- cubic Sc2O3 (space group Ia-3): r²SCAN shifted to the HSE06 gap onset of direct absorption at 10 per μm 6.46 eV, direct absorption at 589 nm 0.00 per μm, efficiency of an ideal solar cell 0.5 μm thick by direct absorption 0.0 %
- Na3LiU3S8 (space group R-3m): r²SCAN effective density of valence states at 300 K 4.6e+20 per cm³, distance to the next valence band of its spin 0.00 eV, distance to the valence top of the other spin 1.27 eV
- orthorhombic Ca-Au-In compound Ca₃Au₃In (space group Pnma): r²SCAN resistivity times mean free path along worst axis 57.4 ×10⁻¹⁶ Ω m²
- InNbO4 (space group C2/m), Dy on In's site, in the growth that favours it most: r²SCAN with HSE06 band edges (remark: further charges may be stable) formation energy with Fermi level at valence band top (charge 0) 0.96 eV